DFT results

formula	symmetry	system	theory	remark	result
Mg$_2$CdS$_3$ (magnesium cadmium sulfide)	Fdd2	Li replacing Mg ($\mathrm{Li_{Mg}}$), 8a site (0, 0, 0.5), most favorable growth conditions for the defect	r²SCAN with HSE06 band edges	-	E$_{form}$ at the VBM (q = +1) 0.76 eV; E$_{form}$ at the VBM (q = 0) 1.13 eV; E$_{form}$ at the VBM (q = -1) 2.14 eV
AgSnBi	I4mm	-	HSE	-	calculated bandgap energy 0.00 eV
intermetallic La$_3$Ni$_2$In$_3$	C2/m	(20$\bar{1}$)-oriented surface, terminated by half a layer of La over In	r²SCAN	-	mean in-plane tensile surface stress 1.2 N/m
MgTiPt14	P4/mmm	-	r²SCAN	-	(ρλ)_max (worst transport axis) 10.2 ×10⁻¹⁶ Ω m²
PbAl$_4$O$_7$ (lead aluminum oxide)	C2/c	-	r²SCAN	-	modulus of rigidity 45 GPa; modulus of elasticity 119 GPa
GdGaO$_3$ (gadolinium gallium oxide)	R$\bar{3}$c	-	HSE	doubtful	orientationally averaged effective hole mass (harmonic average) 1.326 m_e
intermetallic Ti$_3$Ta$_3$Ir$_2$	R32	-	r²SCAN	-	DOS at E$_F$ with SOC 0.62 per eV per atom; SOC-corrected cohesive energy 6.77 eV/atom
Sc6Rh5Al7	P63/mcm	-	r²SCAN	-	mean Sc Bader volume 11.5 Å³; mean Rh Bader volume 30.6 Å³; mean Al Bader volume 11.0 Å³
KBa$_2$Ta$_3$O$_{10}$ (potassium barium tantalum oxide)	P4/mmm	-	r²SCAN	-	m$_e$* 0.45 m_e
Sc$_3$AsO$_7$	C222$_1$	-	r²SCAN	-	percent expansion of the a axis for 1% volume expansion 0.50; percent change in lattice parameter b per 1% change in volume 0.30; Δc/c (%) per 1% ΔV/V 0.21
Nb4CP2N	P-3m1	-	r²SCAN	-	phonon-limited in-plane resistivity ρ$_{ab}$ at 300 K 53.26 uOhm cm; c-axis resistivity due to electron-phonon scattering at 300 K 57.70 uOhm cm; dimensionless electron–phonon coupling λ$_{el}$-ph 1.257; electron MFP at 300 K 2.532 nm
KSrCuBr$_4$ (potassium strontium copper bromide)	P2$_1$/m	-	r²SCAN+rVV10 shifted to the HSE06 gap	-	threshold energy for direct absorption of 1 per micrometer 4.26 eV; calculated onset–gap separation (E$_{onset}$ − E$_{gap}$) 0.30 eV; threshold energy for direct absorption of 10 per micrometer 5.49 eV; optical absorption coefficient for vertical transitions at a wavelength of 589 nm 0.00 per μm; maximum theoretical PV efficiency for a 0.5-micrometer-thick absorber (direct absorption only) 0.0 %